DFT results

Cu6Zn3As4S12 [R3] / r²SCAN (remark: without LO-TO splitting) / ω$_{max}$(Γ): 381 cm-1
Ni7Al [I4/mmm], +1.5% biaxial strain in the (100) plane, other dimensions held / r²SCAN (remark: without LO-TO splitting) / ω$_{max}$(Γ): 325 cm-1